compound & symmetry & theory & remark & total magnetic moment per formula unit [μB] \\
\hline
Fe5Sb4 & Imm2 & r2SCAN & - & 11.92 \\
TiW2Re & Immm & PBEsol & - & 0.00 \\
Li2MnFeO4 & C2/c & PBE+U & other calculations of this phase find no net moment & 1.00 \\
Mg4Ga6Se13 & I-43m & r2SCAN+rVV10 & - & 0.00 \\
FeNiZn2 & P4/mmm & r2SCAN & - & 2.5 \\
HfNi2Rh & P4/mmm & r2SCAN & - & 0.7 \\
K2RuSbO6 & P4/mmm & r2SCAN & - & 0.00 \\
CsMnO2 & Fd-3m & HSE06 & another spin order may be lower & 4.0 \\
ReO2 & I4/m & r2SCAN & - & 0.00 \\
CsRhP & P63/mmc & r2SCAN+rVV10 & - & 0.00 \\
Sm2Mn2O7 & Fd-3m & r2SCAN & 4f moments left out & 6.00 \\
MnCoAl2 & P4/mmm & r2SCAN & - & 3.46 \\
Li4Br3Cl & Pm & r2SCANh & - & 0.00 \\
Zn4Sb2Te3 & I41/amd & r2SCAN+rVV10 & - & 0.00 \\
Fe2CuNi5 & Pmmm & r2SCAN & another spin order may be lower & 9.76 \\
Co3Mn & Pm-3m & TPSS & doubtful & 1.72 \\
FeI3 & R-3 & vdW-DF-cx & other calculations of this phase find no net moment & 4.44 \\
LuYO2S & P3m1 & r2SCAN & - & 0.00 \\
Ag3Si4H4I3 & P-1 & r2SCAN & - & 0.00 \\
CuGe2SnO5 & P3m1 & LDA & - & 0.30 \\
SrBi(CO3)2 & C2/c & r2SCAN & - & 0.00 \\
Zn3FeTe4 & P-43m & PBE & - & 0.00 \\
Mn2RuC6P6 & P-31m & r2SCAN & not the ground state & 10.00 \\
Co2MnNiB2 & Fmm2 & PBEsol & another spin order may be lower & 4.68 \\
zircon-type GdVO4 & - & HSE06 & the magnetic order is undecided & 0.00 \\
ScGeSbTe4 & Pnma & r2SCAN & - & 0.00 \\
Cd2SiS4 & I-42m & r2SCAN & - & 0.00 \\
ZnNiSi2O6 & C2/c & PBEsol & other calculations of this phase find no net moment & 2.0 \\
lacunar spinel V4GaSe8 & F-43m & HSE06 & - & 5.00 \\
TlLuF4 & Cmcm & HSE06 & - & 0.00 \\
In4SiTe4 & Pa-3 & r2SCAN+rVV10 & - & 0.00 \\
Ge2SeS & Pm & rev-vdW-DF2 & - & 0.00 \\